DFT results

Q: What does r²SCAN give for orthorhombic Ca3Pt4Al7(0 1 0) surface (Immm) (remark: on the Ca3Al side of (010), with the saddle 0.06 eV below the gas)?
A: The r2SCAN activation energy for N2 dissociation from the gas phase is 0.00 eV.